First-principles data

| formula | space group | method | result |
|---|---|---|---|
| gamma′-gallium selenide | - | r²SCAN+D3(BJ) | unit cell volume (hexagonal axes, 12 atoms) 294.8 Å³ |
| Fe2RbOCl5 | P-1 | r²SCAN+U | unit cell volume 522.5 Å³; number of atoms in the cell 18 |
| Ir3NiB3 | R-3 | DFT (r2SCAN) | unit cell volume (hexagonal axes) 459.9 Å³; number of atoms in the cell 42; volume per atom 10.95 Å³ |
| LiTiRhGe | F-43m | PET-MAD-S 1.6 (machine-learned potential) | unit cell volume 220.0 Å³; number of atoms in the cell 16 |
| NiYbSi | Pnma | DFT (r2SCAN) | unit cell volume (12 atoms) 196.0 Å³ |
| CsHgBiBr3Cl3 | P1 | AM05 | unit cell volume (Z = 1) 360.8 Å³; volume per atom 40.08 Å³ |
| InHf4C2Sb | P-6m2 | MACE-MPA-0 (machine-learned potential) | unit cell volume (Z = 1) 140.5 Å³ |
| InPO4 (indium phosphate) | I41/amd | DFT-PBEsol | unit cell volume (Z = 4) 265.7 Å³ |
| WNbS4 | P-6m2 | DFT (LDA) | unit cell volume (Z = 1) 105.5 Å³ |
| Sr2Sb2O7 (strontium pyroantimonate) | Fd-3m | r²SCAN+rVV10 | unit cell volume (Z = 8) 1179 Å³ |
| CdCs2IBr3 | I4mm | r²SCAN+rVV10 | unit cell volume 556.1 Å³; number of atoms in the cell 14 |
| Tl2ZnO4 | Fd-3m | hybrid DFT (HSE06) | unit cell volume (56 atoms) 773.9 Å³; volume per atom 13.82 Å³ |
| AuPbBi | F-43m | AM05 | unit cell volume 334.0 Å³; number of formula units Z 4; volume per atom 27.83 Å³ |
| CaLi3SbO5 | P-1 | DFT (r2SCAN) | unit cell volume (Z = 2) 217.6 Å³; volume per atom 10.88 Å³ |
| CoTiI6 | C2/m | r²SCAN+U+rVV10 | unit cell volume 569.4 Å³; number of formula units Z 2 |
| Pd3MoTi4 | P4/mmm | r²SCAN+SOC | unit cell volume 125.1 Å³; number of atoms in the cell 8; volume per atom 15.64 Å³ |